First-principles data

amorphous SiLaZrOx (Si:La:Zr = 50:25:25) was studied in r2SCAN+rVV10 (remark: a learned potential made the glass), where its Cahill–Pohl κ_min at 300 K equals 0.95 W/(m K), its Cahill-Pohl minimum thermal conductivity at high temperature equals 1.1 W/(m K), its longitudinal sound speed cL equals 5.28 km/s and its transverse sound velocity equals 2.84 km/s.